First-principles data

With r2SCAN, we obtain for Mg4PdAg (space group F-43m, no. 216) an interband ε2 (0.5 eV) of 96, an interband ε2 (0.75 eV) of 48, an interband ε2 (1 eV) of 34, an interband ε2 (1.25 eV) of 33, an interband ε2 (1.5 eV) of 25 and an interband ε2 (2 eV) of 16.
Calculations on ScIrNiIn (space group F-43m, no. 216) with MACE-MPA-0 (machine-learned potential) yield a bulk modulus of 141 GPa.